First-principles data

According to r2SCAN, hexagonal Co-Ni compound CoNi7 [P-6m2] has a volume of 10.6 Å3/atom.
At the HSE06 level, hexagonal Sr3Na3P2Sb [P-62m] shows a volume of 27.3 Å3/atom.
According to r²SCAN+rVV10, orthorhombic Nd5BiTe4 (neodymium bismuth telluride) [Immm] has a volume of 32.3 Å3/atom.
According to MACE-MPA-0 (machine-learned potential), orthorhombic Zr-Cu-Al compound ZrCuAl [Imma] has a volume of 16.3 Å3/atom.
At the r²SCAN+rVV10 level, FrSnP [P63mc] shows a volume of 34.1 Å3/atom.
At the r2SCAN level, orthorhombic Mo-Ni-Rh compound MoNi2Rh [Pmmn] shows a volume of 12.4 Å3/atom.
At the PET-OMat-S (machine-learned potential) level, cubic Mn-Ga compound MnGa [P213] shows a volume of 14.0 Å3/atom.
At the r2SCAN level, orthorhombic Ce3Pd4Si4 (cerium palladium silicide) [Immm] shows a volume of 19.8 Å3/atom.